Compound; Symmetry; Functional; Result
Ag5Ga3; Immm; DFT-r2SCAN; cell volume (16 atoms) 274.4 Å³
SnSiO4; Pbcn; DFT-r2SCAN; "unit cell volume 234.2 Å³; number of formula units Z 4; volume per atom 9.760 Å³"
(As2)(As4S4); P-4m2; HSE06+D3; "unit cell volume (Z = 1) 296.6 Å³; volume per atom 29.66 Å³"
Sr2Pd2In; C2/c; DFT-r2SCAN; "unit cell volume (20 atoms) 513.8 Å³; volume per atom 25.69 Å³"
V3CrB2; Fmm2; DFT-r2SCAN; "volume of the conventional unit cell 242.3 Å³; number of formula units Z 4; volume per atom 10.10 Å³"
monoclinic KClO3; -; DFT-PBE; conventional cell volume (10 atoms) 189.2 Å³
K2AuH5; I4mm; MS2; "cell volume 274.6 Å³; number of atoms in the cell 16"
PrAgAs2; P4/nmm; r2SCAN+rVV10; "unit cell volume 174.2 Å³; number of formula units Z 2"